{"formula": "BaRb3HTe2", "sg": "No. 107", "case": "element: Ba", "xc": "r2SCAN, harmonic", "frequency of the lowest-lying optic mode at the Brillouin-zone centre calculated with r2SCAN (negative when imaginary) [1/cm]": 40, "r2SCAN wavenumber of the highest optical mode at Γ excluding the non-analytical term [1/cm]": 733, "lowest r2SCAN phonon frequency at zone-boundary points q = G/2 (negative if imaginary) [1/cm]": 23, "largest imaginary phonon frequency (r2SCAN, given as negative, 0 if none) [1/cm]": 0, "maximum phonon frequency (r2SCAN) [1/cm]": 787, "average phonon frequency ⟨ω⟩ calculated with r2SCAN [1/cm]": 164}